Simulation summary

Calculations on SeS (space group P212121) with r²SCAN+rVV10 yield a stiffness coefficient c11 of 29.0 GPa, a stiffness coefficient c12 of 8.3 GPa, a stiffness coefficient c13 of 6.1 GPa, a stiffness coefficient c22 of 21.7 GPa, a stiffness coefficient c23 of 10.1 GPa and a stiffness coefficient c33 of 17.3 GPa.
With DFT (r2SCAN), we obtain for Y2ScRu3 (space group Cmmm) an unscreened free-electron (Drude) plasma energy of 6.33 eV, a lowest principal unscreened plasma frequency of 6.15 eV, a lowest plasmon frequency of 11.62 eV, a percentage of solar radiation absorbed by an opaque slab of 40 %, a visible light transmittance of a 10 nm film of 37 % and a width of the hyperbolic region of 0.00 eV.
Calculations on a complex of a phosphorus substitutional and a tin substitutional in diamond (C) with hybrid DFT (HSE06) yield a metastable E(+/0) - E_VBM of 4.24 eV and a metastable donor ionization energy (+/0) of 1.07 eV.
Calculations on Li2MgBr4 (space group Cmmm) with DFT (r2SCAN) yield a K/G of 1.57, a vl of 3.40 km s⁻¹, a S-wave velocity VS of 2.00 km s⁻¹, an average speed of sound of 2.21 km s⁻¹, a Debye characteristic temperature of 229 K and a lower limit of lattice thermal conductivity of 0.50 W/(m·K).
Calculations on Fe on Ac's site in AcSF (space group P4/nmm) with DD-RSH-CAM yield an E(+/0) - E_VBM of 0.38 eV, a donor ionization energy (+/0) of 3.20 eV, an acceptor ionization energy (0/-) of 1.27 eV and an E_CBM - E(0/-) of 2.30 eV.
With r²SCAN+rVV10, we obtain for Na2BiInSe4 (space group P2/m) a hole effective mass along the b axis of 0.47 m_e, a mh at 5° to the (100) plane normal of 0.72 m_e and a hole eff. mass (5° from c) of 3.3 m_e.
With DFT (r2SCAN), we obtain for Sc2Ni2Ge (space group C2/c) a stiffness coefficient c11 of 198 GPa, a stiffness coefficient c12 of 94.0 GPa, a stiffness coefficient c13 of 104 GPa, a stiffness coefficient c22 of 154 GPa, a stiffness coefficient c23 of 105 GPa and a stiffness coefficient c33 of 159 GPa.
With hybrid DFT (HSE06), we obtain for the oxygen vacancy in MgHf2O5 (space group Cmcm) (8f lattice site located at 0, 0.05, 0.11) (remark: further charges may be stable) an E(-/2-) - E_VBM of 6.18 eV and an E_CBM - E(-/2-) of 0.28 eV.
With DFT (r2SCAN), we obtain for Nb5B2As (space group I4/mcm) an unsigned quadrupole coupling constant (QCC) of As of 46.1 MHz and a frequency of the uppermost As NQR line of 23.0 MHz.
Calculations on In on Ta's site in amorphous Ta2O5 (mean over sites) with DFT (r2SCAN) (remark: the same calculation in HSE06 failed its lab check; a learned potential made the glass) yield an acceptor ionization energy (0/-) of 1.44 eV, an E(-/2-) - E_VBM of 0.71 eV, an E(2-/3-) - E_VBM of 3.91 eV, an E(3-/4-) - E_VBM of 3.23 eV, an E(0/2-) - E_VBM of 1.07 eV and an E(2-/4-) - E_VBM of 3.57 eV.
Calculations on MgCd2O3 (space group P-3m1) (temperature: 300, bands: hse06, carriers: holes, doping: 19) with phonons at Γ and the response to a field (r²SCAN) yield a static dielectric constant used in AMSET of 15.6 and an effective POP energy of 63 meV.
With DFT (r2SCAN), we obtain for Ba2Pd5Au5 (space group Pmmm) a Pd–Au nearest-neighbor distance of 2.74 Å, a first-neighbor distance r(Au–Au) of 2.80 Å and a Ba–Au nearest-neighbor distance of 3.23 Å.
Calculations on CoTe5 (space group P2/m) (at 1 GPa) with DFT (PBEsol) (remark: without LO-TO splitting) yield a maximum zone-center phonon frequency (no LO-TO splitting) of 241 cm⁻¹.
With r²SCAN+U, we obtain for SrAgNiF6 (space group P21/c) a density-of-states mass of conduction electrons of 6.6 m_e, an effective conduction band density of states (300 K) of 4.2e+20 cm^-3, an energy separation to the next conduction band of the same spin of 0.00 eV, an energy offset to the CBM of the other spin channel of 3.81 eV, a valence-band hole effective mass of 2.4 m_e and a hole density-of-states effective mass of 2.3 m_e.
With DFT (r2SCAN), we obtain for Ca2MgGe2 (space group P4/mbm) a product of resistivity and electron mean free path along the least favourable axis of 37.7 ×10⁻¹⁶ Ω m² and a spin polarization of the current of 6 %.
Calculations on Sr3GeN3 (space group R-3) with DFT (r2SCAN) yield a formation energy per atom of -0.80 eV/atom.